DFT results

| compound | symmetry | functional | result |
|---|---|---|---|
| K3Sc2InTe6 | C2/m | r2SCAN+rVV10 | unit-cell volume 781.9 Å³; number of formula units Z 2; volume per atom 32.58 Å³ |
| TiNbC2 | R3m | r2SCAN+rVV10 | unit cell volume (hexagonal axes, 12 atoms) 132.1 Å³; volume per atom 11.01 Å³ |
| Nb2MnAl5 | P4/nmm | r2SCAN | volume of the unit cell 252.8 Å³; number of atoms in the cell 16; volume per atom 15.80 Å³ |
| BaLa2SnO6 | R3 | r2SCAN | conventional cell volume (hexagonal axes, Z = 3) 507.1 Å³; volume per atom 16.90 Å³ |